formula; space group; case; functional; computed min. direct gap [eV]; experimental value
tetragonal titanium orthosilicate (TiSiO4); I41/a, #88; +1.5% uniaxial strain along [110]; DFT-r2SCAN; 2.856; -
beta-BaHfP2O8; -; -; DFT-HSE06; 6.434; -
Al4S4TeSe; Cm; -3% biaxial strain in the (100) plane; r2SCAN+D3(BJ); 1.446; -
monoclinic indium oxide (In2O3); C2/m, #12; -; PBE0; 2.937; In2O3 (cubic, Ia-3): band gap 2.8 eV